Calculated properties

β-gallium selenide (P6$_3$/mmc) (carriers: electrons) was studied in PBEsol, with HSE06's band energies, where its mobility of electrons along the most favourable axis, calculated with full matrix elements equals 490 cm² V⁻¹ s⁻¹, its basal-plane electron mobility equals 490 cm² V⁻¹ s⁻¹, its electron mobility along the c axis of a tetragonal, trigonal or hexagonal crystal equals 420 cm² V⁻¹ s⁻¹, its μ(m*$_{DOS}$/m$_0$)^(3/2) for electrons equals 62 cm² V⁻¹ s⁻¹, its momentum relaxation time τ$_m$ of electrons equals 71 fs and its absolute value of the Seebeck coefficient S at n = 10¹⁸ cm⁻³ (n-type, same model) equals 280 μV K⁻¹.